Crystal; Symmetry; Case; Theory; Remark; Result
β-Ga2O3; C2/m; interstitial Fe; r2SCAN with HSE06 band edges; further charges may be stable; "(3+/4+) CTL above the VBM 0.70 eV; (3+/4+) CTL below the CBM 3.48 eV; (2+/3+) CTL above the VBM 2.04 eV; (2+/3+) CTL below the CBM 2.14 eV; (+/2+) CTL above the VBM 3.10 eV; (+/2+) CTL below the CBM 1.07 eV"
hexagonal La2O3; P-3m1; Y-vacancy pair (Y_La–V_La); PBE0; the host may rearrange around Y_La–v_La(-1); (3−/−) CTL above the VBM 2.09 eV
C15H12Br2N2O3; Cc; Cl on O's site, site 4a at 0.22 0.09 0.71; DD-RSH-CAM; -; "(0/+) CTL above the VBM 2.50 eV; (0/+) CTL below the CBM 2.04 eV; (−/0) CTL above the VBM 4.34 eV; (−/0) CTL below the CBM 0.20 eV"
monoclinic HfO2; P21/c; vacancy of O next to interstitial H; r²SCAN; at or just beyond a band edge in HSE06; (3−/2−) CTL above the VBM 4.89 eV
TlTaS3; Pnma; vacancy on the Ta sublattice (V_Ta); r2SCAN with HSE06 band edges; further charges may be stable; "(−/+) CTL above the VBM 0.45 eV; (−/+) CTL below the CBM 0.64 eV; (5−/−) CTL above the VBM 1.07 eV; (5−/−) CTL below the CBM 0.02 eV"
YSc3Se6; P2_1/m; substitutional N on the Se site (N_Se), Wyck. 2e, frac. coords [0.45, 0.25, 0.11]; r2SCAN with HSE06 band edges; -; "(−/0) CTL above the VBM 0.03 eV; (−/0) CTL below the CBM 1.14 eV"
CaGa2P2; P6_3/mmc; substitutional Ge on the P site (Ge_P); r2SCAN with HSE06 band edges; -; "(−/0) CTL above the VBM 0.01 eV; (−/0) CTL below the CBM 0.75 eV"
BaAl4O7; Pnma; H in an interstitial position (H_i); r2SCAN with HSE06 band edges; further charges may be stable; "(−/+) CTL above the VBM 4.23 eV; (−/+) CTL below the CBM 1.80 eV"
TeSe5; C2; F on Se's site, site 4c at 0.11 0.62 0.82; r2SCAN+rVV10 with HSE06 band edges; -; "(0/+) CTL above the VBM 0.32 eV; (0/+) CTL below the CBM 1.06 eV; (−/0) CTL above the VBM 0.80 eV; (−/0) CTL below the CBM 0.58 eV"
Sr5Ga6O14; P2_1/c; H in an interstitial position (H_i); r2SCAN with HSE06 band edges; -; "(−/+) CTL above the VBM 3.63 eV; (−/+) CTL below the CBM 1.13 eV"
GaAl3N4; Pmn2_1; substitutional Si on the Al site (Si_Al), Wyck. 2a, frac. coords. 0 0.83 0.5; r2SCAN with HSE06 band edges; -; "(0/+) CTL above the VBM 4.91 eV; (0/+) CTL below the CBM 0.06 eV"
Ba2ScSbO6; Fm-3m; vacancy on the O sublattice (V_O); r2SCAN with HSE06 band edges; further charges may be stable; "(+/2+) CTL above the VBM 2.33 eV; (+/2+) CTL below the CBM 3.01 eV; (0/+) CTL above the VBM 2.45 eV; (0/+) CTL below the CBM 2.90 eV"